Calculated properties

* perovskite NaZnF3: r2SCAN with spin–orbit coupling VB spin splitting 0.00 meV, valence-band spin-splitting strength α_v 0.00 eV Å, SOC-induced conduction-band spin splitting 0.00 meV, spin-splitting parameter α of the conduction band 0.00 eV Å
* Ag6SiO4(SeO4) (space group #141): HSE06 with spin–orbit coupling thermoelectric power of the undoped crystal at 600 K -313 μV K⁻¹, thermoelectric power of the undoped crystal at 900 K -271 μV K⁻¹
* cubic Pt(111)/tetragonal Ta3B2(110): r2SCAN+rVV10 work of separation per unit area 6.39 J/m2, minimum interfacial distance 2.60 Å, work function difference (Pt minus Ta3B2) 0.794 eV
* Sr4Mn3O8Cl2 (space group I4/mmm): r2SCAN+U+rVV10 per-axis rms displacement of Sr atoms from equilibrium at 298 K 0.077 Å, per-axis rms displacement of Mn atoms from equilibrium at 298 K 0.056 Å, per-axis rms displacement of O atoms from equilibrium at 298 K 0.086 Å, per-axis rms displacement of Cl atoms from equilibrium at 298 K 0.094 Å
* BaCo2V2O8 (space group I41/acd), (101) surface, ending in O (out of CoO2) over CoO (out of CoO2) and O: r2SCAN+U direction-averaged surface stress (tensile positive) 0.7 N/m
* Cr2MnCo (space group #216): r2SCAN with spin–orbit coupling orbital magnetic moment of manganese with spins along the a axis 0.006 Bohr magnetons, orbital magnetic moment of cobalt with spins along the a axis 0.029 Bohr magnetons
* NaAuZn2Sn (space group #107), constrained to the SrAuZn2Sn lattice: r2SCAN meta-GGA mean NN distance 2.801 Å, average nearest-neighbor distance at the 16-coordinate Na site 3.526 Å
* C14H15ClN2OPd (space group #2): r2SCAN with spin–orbit coupling VB spin splitting 0.00 meV, valence-band spin-splitting strength α_v 0.00 eV Å, SOC-induced conduction-band spin splitting 0.00 meV, spin-splitting parameter α of the conduction band 0.00 eV Å
* BaSrMgWO6 (space group F-43m), at 300 K: r2SCAN meta-GGA median group velocity of heat-carrying phonons 2.6 km s⁻¹
* La2MnN3 (space group Immm): r2SCAN meta-GGA 11 component of the elastic stiffness tensor in Voigt notation 219 GPa, 12 component of the elastic stiffness tensor in Voigt notation 87.5 GPa, 13 component of the elastic stiffness tensor in Voigt notation 90.6 GPa, 22 component of the elastic stiffness tensor in Voigt notation 290 GPa, 23 component of the elastic stiffness tensor in Voigt notation 98.4 GPa, 33 component of the elastic stiffness tensor in Voigt notation 285 GPa
* La2GeTiO6 (space group #148): HSE06 hybrid DFT atomic volume 13.4 Å³/atom
* ScHfP2 (space group #141): PET-OMAD-S (machine-learned potential) (remark: without LO-TO splitting) highest optical phonon frequency at Γ 364 cm⁻¹
* LaAl3 (space group #189): r2SCAN meta-GGA magnetic moment per atom 0.00 μ_B/atom
* CsBe2PuF8 (space group #5): r2SCAN+U calculated direct band gap 1.90 eV, calculated band gap in the presence of spin-orbit coupling 1.67 eV
* Sc2ZrInN (space group #123): r2SCAN meta-GGA atomic volume 17.8 Å³/atom
* C2/c LuNbO4(010) on R-3m GeSb2Te4(0001): r2SCAN+rVV10 with HSE06 band edges band offset VBM(LuNbO4) − VBM(GeSb2Te4) -3.83 eV
* Ni8AlP2 (space group #71): r2SCAN meta-GGA volume-normalised absorption cross-section of a small spherical particle in water over 400–700 nm 21 μm²/μm³, volume-normalised absorption cross-section of a small spherical particle in water over 700–1350 nm 4.3 μm²/μm³
* Sc2Si2O7 (space group #62): r2SCAN+rVV10 magnetic moment per atom 0.00 μ_B/atom
* Sc3AuZn2 (space group #123): r2SCAN meta-GGA imaginary part of the interband dielectric function at 0.5 eV 45, imaginary part of the interband dielectric function at 0.75 eV 32, imaginary part of the interband dielectric function at 1 eV 19, imaginary part of the interband dielectric function at 1.25 eV 15, imaginary part of the interband dielectric function at 1.5 eV 16, imaginary part of the interband dielectric function at 2 eV 14
* amorphous silicon aluminum zirconium oxide (Al/(Si+Al+Zr) = 0.36, Zr/(Si+Al+Zr) = 0.09): r2SCAN+rVV10 (remark: a learned potential made the glass; this method failed its lab check; its conductivities tend to be low) κ_AF(300 K) 0.872 W/(m·K), thermal diffusivity coefficient at room temperature 0.464 mm²/s
* NaLuMo2O8 (space group I-4): r2SCAN meta-GGA average electron effective mass 2.20 m₀
* TaNiGe (space group Pnma), neutral Ta vacancy, Ta-rich: r2SCAN meta-GGA defect formation energy 1.93 eV
* Ni5RhCu2 (space group Immm): r2SCAN meta-GGA Rh atomic magnetic moment μ(Rh) 0.67 Bohr magnetons
* PtHfO4 (space group #65), temperature: 300, mass of: Pt, mass: 28.0: Boltzmann equation in PET-MAD, on a structure that the potential relaxed and DFT didn't, with Pt's mass set to 28 direction-averaged lattice thermal conductivity κ_lat at room temperature from the phonon BTE with a machine learning potential and one element's atomic mass altered 38.60 W/(m·K), largest eigenvalue of the κ_l tensor at room temperature (Peierls–Boltzmann equation, machine-learned force field, mass of one species rescaled) 59.99 W/(m·K), lattice thermal conductivity along the least conductive direction at room temperature (BTE, machine-learned potential, atomic mass of one element changed) 22.33 W/(m·K), κ_L,max/κ_L,min at room temperature with the mass of one element altered (MLIP, BTE) 2.69, average isotopically pure lattice thermal conductivity at room temperature (BTE, machine-learning potential, atomic mass of one element changed) 38.99 W/(m·K), mean frequency-normalised phonon broadening at room temperature from Boltzmann transport using an ML force field with one element's atomic mass artificially changed 0.92 %